DFT results

Q: What does PBE+U give for K2Co2O3F2 in Cm?
A: The conventional cell volume (Z = 4) is 622.4 Å³.

Task: estimate the r²SCAN result for half-Heusler CaLiP.
Answer: conventional cell volume 273.4 Å³ and number of formula units Z 4

Task: estimate the PBEsol result for OsCrO6 in P4/mbm.
Answer: conventional cell volume (Z = 2) 189.9 Å³

Task: estimate the r2SCAN+rVV10 result for Sc3SiTe2 in P-3m1.
Answer: conventional cell volume (6 atoms) 142.3 Å³

Task: estimate the MACE-MPA-0 (machine-learned potential) result for Mn5La2B4 in Fmmm.
Answer: conventional cell volume 571.8 Å³ and number of formula units Z 4

Task: estimate the PBE result for chalcopyrite SnBeP2.
Answer: conventional cell volume 322.0 Å³, number of atoms in the cell 16 and volume per atom 20.12 Å³

Q: What does r²SCAN give for MgSrO4 in C2?
A: The conventional cell volume (12 atoms) is 146.9 Å³ and the volume per atom is 12.24 Å³.

Task: estimate the r2SCAN+D3(BJ) result for RaP2O6 in P-31m.
Answer: conventional cell volume (Z = 1) 108.9 Å³ and volume per atom 12.10 Å³

Q: What does HSEsol give for ordered Ga0.75Al0.25Sb in Amm2?
A: The conventional cell volume (16 atoms) is 451.7 Å³.

Q: What does r²SCAN give for In3GaP4 in Cm?
A: The conventional cell volume (16 atoms) is 389.3 Å³ and the volume per atom is 24.33 Å³.

Task: estimate the PBE result for GeSc2Se4 in I-4m2.
Answer: conventional cell volume 333.3 Å³, number of atoms in the cell 14 and volume per atom 23.81 Å³

Q: What does r²SCAN give for HgBaSe2 in Pmc21?
A: The conventional cell volume (16 atoms) is 508.8 Å³ and the volume per atom is 31.80 Å³.